First-principles data

compound  symmetry  method  result
Mg3ZnSe2Te2  R3m  TM  conventional cell volume (hexagonal axes) 674.6 Å³; number of formula units Z 3
K2NiF4-type Ba2ZrS4  -  vdW-DF3-opt2  volume of the conventional unit cell (Z = 2) 383.9 Å³; volume per atom 27.42 Å³